Task: estimate the r²SCAN result for La2 Mg1 Ni2 (P4/mbm).
Answer: percent a-axis strain at 1% volumetric strain 0.36 and relative change in cell parameter c (%) for a relative volume change of 1% 0.27

Q: What does r²SCAN give for Ga1 O4 V1 (C2/m)?
A: The percent a-axis strain at 1% volumetric strain is 0.23, the percentage b-axis strain at 1% volumetric strain is 0.14 and the relative change in cell parameter c (%) for a relative volume change of 1% is 0.62.